DFT results

When a sulfur vacancy in AgGaSiS4 (I-4, no. 82) is calculated with r²SCAN with HSE06 band edges, the transition level above valence band (+2/0) is 0.88 eV, the transition level below conduction band (+2/0) is 2.68 eV, the transition level above valence band (0/-1) is 2.21 eV, the transition level below conduction band (0/-1) is 1.35 eV, the transition level above valence band (-1/-2) is 2.85 eV and the transition level below conduction band (-1/-2) is 0.71 eV. When C9H11CdClN6O (P-1, no. 2) is calculated with HSE06, the calculated band gap is 4.50 eV. When Cu3Ti(PO4)4 (Pm, no. 6) is calculated with r²SCAN, the distance to the next valence band of its spin is 0.11 eV. When In2BiSe (Fd-3m) is calculated with PET-OMat-S (machine-learned potential), the bulk modulus is 42 GPa.